Simulation summary

At the PET-MAD-S 1.6 (machine-learned potential) level, orthorhombic In2Ga3AlAs6 (C222) shows a volume of the conventional unit cell (Z = 2) of 590.9 Å³ and a volume per atom of 24.62 Å³.